We ran r²SCAN+U+V (U and V by linear response) on AgNiF3 (space group Cmcm, orthorhombic) (element: Ni) and found that its largest moment of an atom by r2SCAN+U+V is 1.77 μB.